Ni2GeNb (Pmmn); PET-MAD-S 1.6 (machine-learned potential); conventional cell volume (8 atoms): 106.4 Å³